DFT results

Crystal & Symmetry & Case & Theory & Result \\
\hline
SrAu$_{10}$Ga$_{2}$ & #69 & - & r²SCAN & states at Fermi level with spin-orbit coupling 0.27 per eV per atom \\
Cs$_{2}$OsO$_{2}$F$_{4}$ & #12 & - & r²SCAN & lowest optical phonon at the zone centre (negative if imaginary) 56.93 cm⁻¹; mean electronic relative permittivity 2.613; long-wavelength refractive index (mean over directions) 1.617 \\
TaSe$_{2}$ & #166 & - & optB88-vdW & density of states within about 0.2 eV of the Fermi level 0.586 states/eV per atom; mean Fermi velocity 4.574 10⁵ m/s \\
Cd$_{3}$Te$_{2}$Se & #9 & p-type conduction & HSE06 + SOC & Seebeck coefficient at 600 K (doping 1e+18 per cm³) 575 μV/K; Seebeck coefficient at 600 K (doping 1e+19 per cm³) 379 μV/K; Seebeck coefficient at 600 K (doping 1e+20 per cm³) 195 μV/K; Seebeck coefficient at 600 K (doping 1e+21 per cm³) 64 μV/K \\